Computed values

According to r2SCAN, Cu5Al3 [Cmmm, no. 65] has an elastic stiffness C11 of 156 GPa, an elastic stiffness C12 of 144 GPa, an elastic stiffness C13 of 130 GPa, an elastic stiffness C22 of 254 GPa, an elastic stiffness C23 of 34.7 GPa and an elastic stiffness C33 of 269 GPa.
At the r2SCAN level, ScMg3Ag2 [Pmc21, no. 26] shows an elastic stiffness C44 of 15.7 GPa, an elastic stiffness C55 of 32.3 GPa and an elastic stiffness C66 of 34.1 GPa.
At the r2SCAN level, BaY2Zn6 [P6/mmm, no. 191] shows an elastic stiffness C11 of 109 GPa, an elastic stiffness C12 of 41.7 GPa, an elastic stiffness C13 of 37.6 GPa, an elastic stiffness C33 of 62.7 GPa and an elastic stiffness C44 of 23.6 GPa.
At the r2SCAN level, Y3RhIr2 [Cmmm] shows an elastic stiffness C11 of 189 GPa, an elastic stiffness C12 of 86.9 GPa and an elastic stiffness C22 of 186 GPa.
At the r2SCAN level, Ti4CrC5 [R-3m, no. 166] shows an elastic stiffness C11 of 497 GPa, an elastic stiffness C12 of 146 GPa, an elastic stiffness C13 of 143 GPa, an elastic stiffness C33 of 502 GPa, an elastic stiffness C44 of 189 GPa and an elastic stiffness C14 of 3.2 GPa.
According to r2SCAN, ZrRuAl2 [P4/mmm, no. 123] has an elastic stiffness C11 of 263 GPa, an elastic stiffness C12 of 102 GPa, an elastic stiffness C13 of 94.6 GPa, an elastic stiffness C33 of 219 GPa, an elastic stiffness C44 of 107 GPa and an elastic stiffness C66 of 94.8 GPa.
According to r2SCAN+U, MgVP2O7 [C2, no. 5] has an elastic stiffness C11 of 259 GPa, an elastic stiffness C12 of 56.4 GPa, an elastic stiffness C13 of 89.5 GPa, an elastic stiffness C22 of 206 GPa, an elastic stiffness C23 of 116 GPa and an elastic stiffness C33 of 210 GPa.
According to r2SCAN, KCo2Se2 [I4/mmm, no. 139] has an elastic stiffness C11 of 96.5 GPa, an elastic stiffness C12 of 24.3 GPa, an elastic stiffness C13 of 20.0 GPa, an elastic stiffness C33 of 62.4 GPa, an elastic stiffness C44 of 18.8 GPa and an elastic stiffness C66 of 27.3 GPa.
At the r2SCAN level, Ba2Ni2Ga3 [C2/m, no. 12] shows an elastic stiffness C11 of 101 GPa, an elastic stiffness C12 of 40.8 GPa, an elastic stiffness C13 of 27.7 GPa, an elastic stiffness C22 of 118 GPa, an elastic stiffness C23 of 50.6 GPa and an elastic stiffness C33 of 98.5 GPa.